Q: What does r2SCAN+rVV10 give for GaAlTe2 in P-6m2 (at 300 K)?
A: The 50% quantile of the κL-weighted phonon frequency distribution is 50 cm^-1 and the 90% quantile of the κL-weighted phonon frequency distribution is 83 cm^-1.

Q: What does r2SCAN+rVV10 give for Ba2GaSnP in P21/m (at 600 K)?
A: The 50% quantile of the κL-weighted phonon frequency distribution is 37 cm^-1 and the 90% quantile of the κL-weighted phonon frequency distribution is 77 cm^-1.

Q: What does r2SCAN give for IrSn₂ in No. 225 (calculated at 600 K)?
A: The 50% quantile of the κL-weighted phonon frequency distribution is 63 cm^-1 and the 90% quantile of the κL-weighted phonon frequency distribution is 136 cm^-1.

Task: estimate the r2SCAN+rVV10 result for AgCuAl₂Te₄ in No. 82 (calculated at 300 K).
Answer: 50% quantile of the κL-weighted phonon frequency distribution 25 cm^-1 and 90% quantile of the κL-weighted phonon frequency distribution 75 cm^-1

Task: estimate the r2SCAN result for MgCo₂S₄ in No. 227 (calculated at 300 K).
Answer: 50% quantile of the κL-weighted phonon frequency distribution 72 cm^-1 and 90% quantile of the κL-weighted phonon frequency distribution 204 cm^-1

Task: estimate the r2SCAN+rVV10 result for InSe in No. 58 (calculated at 600 K).
Answer: 50% quantile of the κL-weighted phonon frequency distribution 32 cm^-1 and 90% quantile of the κL-weighted phonon frequency distribution 77 cm^-1

Task: estimate the r2SCAN result for Sr₄AlTaO₈ in No. 65 (calculated at 300 K).
Answer: 50% quantile of the κL-weighted phonon frequency distribution 68 cm^-1 and 90% quantile of the κL-weighted phonon frequency distribution 305 cm^-1

Q: What does r2SCAN give for AgPt₂Se₃ in No. 164 (calculated at 300 K)?
A: The 50% quantile of the κL-weighted phonon frequency distribution is 35 cm^-1 and the 90% quantile of the κL-weighted phonon frequency distribution is 132 cm^-1.